Calculated properties

Task: estimate the r²SCAN+rVV10 result for Mg2Sb2Sr6Te5 (R-3m, No. 166).
Answer: formation energy -1.6 eV/atom

Q: What does r2SCAN give for Ni5Sb2Sr (Immm, No. 71)?
A: The formation energy is -0.2 eV/atom.

Task: estimate the DD-RSH-CAM result for an Al substitutional on Cu in CuF6Sr2 (Cmce, No. 64) (1 in 4) (remark: doubtful).
Answer: calculated widest gap near the Fermi level 7.021 eV

Q: What does r²SCAN+rVV10 give for As2SrTh (R-3m, No. 166)?
A: The band centre from the valence band top (filled shells, As 4p) is -1.40 eV.

Q: What does r2SCAN give for CoPTa4 (P4/mcc, No. 124)?
A: The interband ε2 (0.5 eV) is 74, the interband ε2 (0.75 eV) is 47, the interband ε2 (1 eV) is 38, the interband ε2 (1.25 eV) is 33, the interband ε2 (1.5 eV) is 31 and the interband ε2 (2 eV) is 29.

Task: estimate the r2SCAN result for the (111) face of Co7PtSi16 (Fm-3m, No. 225) (no spin).
Answer: surface energy 1.5 J/m2

Q: What does r2SCAN give for the 151Eu Mössbauer spectrum of LiEuSiO4 (P21/c)?
A: The isomer shift against EuF3 (Eu) is 1.5 mm/s.

Q: What does r2SCAN give for Pd3S8Ta2 (Pbam, No. 55)?
A: The elastic constant (C44) is 12.3 GPa, the elastic constant (C55) is 15.9 GPa and the elastic constant (C66) is 31.5 GPa.

Q: What does r²SCAN+rVV10 give for tin-germanium-selenium glass (12 at.% Sn, 16 at.% Ge and 72 at.% Se) (remark: a learned potential made the glass)?
A: The density is 4.41 g/cm³.

Task: estimate the r2SCAN result for Pd2RhSn2 (Cmc21, No. 36).
Answer: mean Bader charge (Rh) -0.51 e, mean Bader charge (Pd) -0.46 e and mean Bader charge (Sn) 0.71 e

Q: What does r²SCAN+rVV10 give for Fm-3m NbN(100) on P63/m Si3N4(10-10)?
A: The shortest distance across is 1.75 Å and the interface dipole is -2.82 eV.

Task: estimate the r²SCAN+rVV10 result for AcAu2RbSb2 (P-3m1, No. 164).
Answer: interband ε2 (0.5 eV) 14, interband ε2 (0.75 eV) 11, interband ε2 (1 eV) 6.1, interband ε2 (1.25 eV) 8.8, interband ε2 (1.5 eV) 12 and interband ε2 (2 eV) 12